1. cubic Fe2CoGa in F-43m: r²SCAN total magnetic moment per formula unit 6.42 μB